DFT results

With r2SCAN, we obtain for Ir4GaGe4 in P-4c2, No. 116 an enthalpy of formation of -0.34 eV/atom.

Calculations on YIrPO in P4/nmm with r2SCAN yield a density of states at the Fermi level with spin-orbit coupling of 0.23 per eV per atom and a cohesive energy with SOC of 6.32 eV/atom.

With r2SCAN, we obtain for amorphous cobalt-tantalum-zirconium alloy (71 at.% Co, 20 at.% Ta and 9 at.% Zr) (remark: a learned potential made the glass) a harmonic heat capacity at 100 K of 0.178 J/(g K), a harmonic heat capacity at 150 K of 0.227 J/(g K), a harmonic heat capacity at 200 K of 0.251 J/(g K), a harmonic heat capacity at 250 K of 0.263 J/(g K), a harmonic heat capacity at 300 K of 0.270 J/(g K) and a harmonic heat capacity at 400 K of 0.278 J/(g K).

Calculations on Ca2NH in Fd-3m, No. 227 with HSE06 yield a calculated E_gap of 2.44 eV.

Calculations on the (10-11) surface of BaSi2 in P6/mmm (14.5 Å film) with HSE06 yield a workfunction of 3.05 eV.

Calculations on CuZn2InS4 in I-4 with DD-r2SCANH with spin-orbit coupling yield a calculated E_gap of 2.24 eV.

With r2SCAN, we obtain for Pu2Au3Al4Si2 in Cmmm, No. 65 a net magnetization of 0.00 μB/atom.

With r2SCAN+rVV10, we obtain for RbMgAuSe2 in Cmme, No. 67 a root-mean-square displacement of rubidium atoms along a at 298 K of 0.201 Å, a b-axis RMS displacement of Rb at 298 K of 0.176 Å, a u_rms of Rb along c at 298 K of 0.159 Å, a root-mean-square displacement of magnesium atoms along a at 298 K of 0.129 Å, a b-axis RMS displacement of Mg at 298 K of 0.136 Å and a u_rms of Mg along c at 298 K of 0.188 Å.

Calculations on Y6MgAl5 in Cmmm, No. 65 with r2SCAN yield a resistivity temperature coefficient α at 300 K of 0.36 % per K, a resistivity ρ at T = 77 K of 4.4 micro-ohm cm, a 300 K resistivity of a 8 nm line along the most conductive of the three axes of 52 micro-ohm cm, a current-weighted average electron MFP ⟨ℓ⟩ at 300 K of 10 nm, a τ_Drude (300 K) of 20 fs and an electronic part of the thermal conductivity at 300 K derived from the electrical resistivity via the W–F law of 27 W/m·K.

Calculations on MgSnO3 in R3c, No. 161 with HSE06 yield a calculated Eg (direct) of 4.238 eV.

Calculations on Ti6Rh7Al16 in Fm-3m, No. 225 with r2SCAN yield a magnetic moment on the titanium atom of 0.08 Bohr magnetons.

With r2SCAN with HSE06 band edges, we obtain for an oxygen monovacancy (V_O) in BiTeO4 in C2, No. 5 (multiplicity 4, Wyckoff letter c, fractional position 0.1, 0.3, 0.36) (remark: further charges may be stable) a zero-phonon transition energy for electron capture by the q = +2 defect of 1.98 eV, a relaxation energy E_rel (electron capture, initial charge +2) of 1.40 eV, an average phonon energy ⟨ħω⟩ for electron trapping at a defect of charge +2 of 47 meV, a lower bound on the HR factor for electron capture at charge +2 of 29.5 and a classical barrier for electron capture by multiphonon emission at a center of charge +2 of 0.06 eV.